{"formula": "MnFe3B", "sg": "Pm-3m", "xc": "r2SCAN meta-GGA", "net magnetisation per formula unit [μ_B]": 11.56}
{"formula": "ScV3O4Br4", "sg": "Fmm2", "xc": "r²SCAN+D3(BJ)", "remark": "another spin order may be lower", "net magnetisation per formula unit [μ_B]": 6.0}
{"formula": "Cr-Pd-Au compound CrPdAu2", "sg": "Fm-3m", "xc": "r2SCAN meta-GGA", "net magnetisation per formula unit [μ_B]": 0.00}
{"formula": "Nd-Zn-Al compound NdZnAl", "sg": "P-62m", "xc": "DFT (PBEsol)", "remark": "another spin order may be lower", "net magnetisation per formula unit [μ_B]": 3.77}
{"formula": "Ni2 Sb1 Sc1 Sn1 Zr1", "sg": "R3m", "xc": "r2SCAN meta-GGA", "net magnetisation per formula unit [μ_B]": 0.00}
{"formula": "zirconium manganese boride Zr2MnB10", "sg": "Pbam", "xc": "DFT (PBE)", "net magnetisation per formula unit [μ_B]": 0.00}
{"formula": "cesium silver phosphide CsAgP2", "sg": "C2/m", "xc": "r²SCAN+rVV10", "net magnetisation per formula unit [μ_B]": 0.00}
{"formula": "Cd3MnAs2I2", "sg": "P3m1", "xc": "DFT (PBEsol)", "remark": "another spin order may be lower", "net magnetisation per formula unit [μ_B]": 4.98}
{"formula": "CaAgCd", "sg": "Pnma", "xc": "DFT (PBEsol)", "net magnetisation per formula unit [μ_B]": 0.00}
{"formula": "Li-Pd-Tl compound Li2PdTl", "sg": "I4/mmm", "xc": "r2SCAN meta-GGA", "net magnetisation per formula unit [μ_B]": 0.00}
{"formula": "scandium hafnium titanium nitride ScHf7TiN11", "sg": "Cm", "xc": "r2SCAN meta-GGA", "remark": "the magnetic order is undecided", "net magnetisation per formula unit [μ_B]": 0.00}
{"formula": "PrOS", "sg": "Cmce", "xc": "HSE06 hybrid DFT", "remark": "4f moments left out", "net magnetisation per formula unit [μ_B]": 0.00}
{"formula": "Os1 P1 Sb1", "sg": "P21/c", "xc": "r2SCAN meta-GGA", "net magnetisation per formula unit [μ_B]": 0.00}
{"formula": "Br10 Cs4 I2 Sn3", "sg": "C2/m", "xc": "r²SCAN+rVV10", "net magnetisation per formula unit [μ_B]": 0.00}
{"formula": "titanium manganese telluride TiMn2Te6", "sg": "P-3m1", "xc": "HSE06 hybrid DFT", "remark": "another spin order may be lower", "net magnetisation per formula unit [μ_B]": 6.35}
{"formula": "barium chromium nickel arsenide BaCrNiAs2", "sg": "I-4m2", "xc": "r2SCAN meta-GGA", "remark": "doubtful", "net magnetisation per formula unit [μ_B]": 2.0}